Calculated properties

At the r2SCAN+U level, PtTi4O10 [P42/mnm] shows a shear modulus of 107 GPa and a Young's modulus of 280 GPa.

At the r2SCAN level, AlPtCoMn [No. 216] shows a shear modulus of 88.7 GPa, a Young's modulus of 230 GPa, a Poisson ratio of 0.29, a density of 10.5 g/cm³, a hydrostatic bulk modulus of 186 GPa and a universal anisotropy index of 1.1.

According to r2SCAN, TcGa15ON15 [No. 8] has a shear modulus of 97 GPa and a Young's modulus of 249 GPa.

At the r2SCAN level, Al5Fe6V [No. 10] shows a shear modulus of 102 GPa, a Young's modulus of 237 GPa, a Poisson ratio of 0.16, a density of 5.93 g/cm³, a hydrostatic bulk modulus of 114 GPa and a universal anisotropy index of 0.41.

At the r2SCAN level, Ag3SbS4 [No. 121] shows a shear modulus of 11.7 GPa, a Young's modulus of 32.8 GPa, a Poisson ratio of 0.40, a density of 4.91 g/cm³, a hydrostatic bulk modulus of 53.8 GPa and a universal anisotropy index of 1.1.

At the r2SCAN level, melilite-type ZnCa2Ge2O7 shows a shear modulus of 18.3 GPa, a Young's modulus of 51.4 GPa, a Poisson ratio of 0.40, a density of 4.10 g/cm³, a hydrostatic bulk modulus of 88.3 GPa and a universal anisotropy index of 7.1.

According to r2SCAN, niobium monoxide (NbO) [No. 221] has a shear modulus of 159 GPa and a Young's modulus of 395 GPa.

In experiments on KF·4H2O (P21/c), the density is 1.455 g/cm³ (291 K). At the r2SCAN+rVV10 level, KF·4H2O [No. 14] shows a shear modulus of 6.1 GPa, a Young's modulus of 16.8 GPa, a Poisson ratio of 0.38, a density of 1.51 g/cm³, a hydrostatic bulk modulus of 22.6 GPa and a universal anisotropy index of 0.45.